| Crystal | Symmetry | System | Theory | Remark | Result | observed |
|---|---|---|---|---|---|---|
| MoIr | Pm$\bar{3}$m | - | PBEsol | - | R at 589 nm 64.10 %; optical constant n at 589 nm 2.718; optical constant n at 193 nm 1.053 | - |
| PdNi2Cu2In | P3m1 | - | PBEsol | - | R at 589 nm 60.71 %; optical constant n at 589 nm 2.212; k (589 nm) 3.493; optical constant n at 193 nm 1.432; k (193 nm) 1.740 | - |
| ordered Zn$_{0.5}$Hg$_{0.5}$S$_{0.5}$Se$_{0.5}$ | P2/m | - | r²SCAN | - | R at 589 nm 28.10 %; optical constant n at 193 nm 1.271; k (193 nm) 1.932 | - |
| L12 TiPt$_{3}$ | Pm$\bar{3}$m | -3% uniaxial strain along [110], other dimensions held | PBEsol | - | R at 589 nm 59.00 %; optical constant n at 589 nm 5.030; k (589 nm) 3.565; optical constant n at 193 nm 1.204; k (193 nm) 1.856 | - |
| MgSe | I$\bar{4}$3m | - | G0W0+BSE | - | R at 589 nm 11.00 %; optical constant n at 589 nm 1.993 | MgSe (phase not stated): refractive index 2.42 (at 589 nm) |
| ordered KTa$_{0.5}$Nb$_{0.5}$O$_{3}$ | R3m | 1 + 1 superlattice | HSE06 | doubtful: two programs disagree under PBEsol | R at 589 nm 13.05 %; optical constant n at 193 nm 2.035; k (193 nm) 1.046 | KTa0.5Nb0.5O3 (alloy): refractive index 2.275 (film, at 488 nm) |
| Zr$_{2}$NbB$_{4}$ | Immm | on the lattice of Ti2NbB4 | PBEsol | - | R at 589 nm 54.24 %; optical constant n at 589 nm 3.583; k (589 nm) 3.212; optical constant n at 193 nm 2.068; k (193 nm) 2.228 | - |
| Rh4Cu5 | I4/mmm | - | SOGGA | - | R at 589 nm 70.05 %; optical constant n at 589 nm 2.714; k (589 nm) 4.738; optical constant n at 193 nm 1.058; k (193 nm) 1.819 | - |